First-principles data

With DFT-r2SCAN, we obtain for the (10-12) facet of trigonal Al2PrSi2 in P-3m1 a surface energy of 0.91 J/m2.
With optPBE-vdW, we obtain for trigonal Ta3Ti3C2N4 in P3m1 a volume of 10.5 Å³/atom.
With r²SCAN with HSE06 band edges, we obtain for a F substitutional on S (F(S)) in hexagonal CuLa3SiS7 in P6_3 (site 6c at 0.12 0.59 0.28, in the growth that favours it most) a formation energy with Fermi level in mid gap of 0.76 eV.
With DFT-r2SCAN, we obtain for orthorhombic BaSiN2 in Cmce (at 600 K) a median speed (heat carriers along the worst direction) of 1.8 km/s and a median lifetime (heat carriers along the worst direction) of 11 ps.
Calculations on tetragonal Ga2InZr5 in I4/mcm with DFT-r2SCAN yield a volume of 21.3 Å³/atom.
With PBEsol+DMFT, we obtain for cubic niobium monoxide in Pm-3m (-1% uniaxial strain along [111]) a largest lasting moment of a d shell in the paramagnet of 0.118 μB, a largest instantaneous moment of a d shell of 1.581 μB and a mass enhancement of the quasiparticles of 1.127.
Calculations on Sr2TeF2 in I4/mmm with DFT-r2SCAN yield a vibrational free energy (50 K) of 30 meV/atom, a vibrational free energy (100 K) of 26 meV/atom, a vibrational free energy (200 K) of 6 meV/atom, a vibrational free energy (298 K) of -25 meV/atom, a vibrational free energy (600 K) of -163 meV/atom and a vibrational free energy (1000 K) of -405 meV/atom.
With DFT-r2SCAN, we obtain for orthorhombic In2IrLa in Cmcm a mean Bader charge (La) of 1.44 e, a mean Bader charge (Ir) of -1.58 e and a mean Bader charge (In) of 0.07 e.
Calculations on the (100) facet of monoclinic Fe2Er2Si2C in C2/m (terminated by a half layer of C over Er) with DFT-r2SCAN yield a work function of 3.08 eV.
Calculations on FeSi (110) on a Cu2O (110) substrate with r²SCAN+rVV10 yield a shortest distance across of 1.71 Å.
With DFT-r2SCAN, we obtain for TiMo in Imma a colour CIELAB (L*) of 80, a colour CIELAB (a*) of 1, a colour CIELAB (b*) of 1 and a colour CIELAB (C*) of 1.
Calculations on orthorhombic InCuRbF6 in Imma with r²SCAN shifted to the HSE06 gap yield a refractive index at 589 nm (along a) of 1.46, a refractive index at 589 nm (along b) of 1.41 and a refractive index at 589 nm (along c) of 1.41.